Calculated properties

## Sn2LaGe2 in P-3m1
r2SCAN results
conventional cell volume: 134.3 Å³
number of atoms in the cell: 5
volume per atom: 26.86 Å³

## ZrY3O in Pm-3m
SevenNet-l3i5 (machine-learned potential) results
cell volume: 111.0 Å³
number of atoms in the cell: 5
volume per atom: 22.21 Å³

## SnLiCsBr4Cl2 in C2
HSE06 results
cell volume: 657.9 Å³
number of atoms in the cell: 18

## In7As3Sb4 in Cm
r2SCAN results
conventional cell volume: 901.9 Å³
number of formula units Z: 2

## CsRb2InBr2Cl2 in P2/m
PET-OMat-S (machine-learned potential) results
unit-cell volume: 330.2 Å³
number of atoms in the cell: 8

## ordered Rb1.25K0.75S in Pm
LDA results
unit cell volume (12 atoms): 362.7 Å³

## O3-CoNaO2 in R-3m
r2SCAN results
volume of the unit cell (hexagonal axes): 112.4 Å³
number of formula units Z: 3
volume per atom: 9.363 Å³

## Cr12CdBa17S36 in P1
HSE06 results
conventional cell volume (Z = 1): 1567 Å³
volume per atom: 23.74 Å³